First-principles data

a-La2Si2O7, La vacancy / HSE06 (remark: this method missed its lab check; a learned potential made the glass; only 2 of 6 sites gave a value) / 1σ site-to-site variation in the vertical trap level above E_V, charge state change -3 to -2 0.14 eV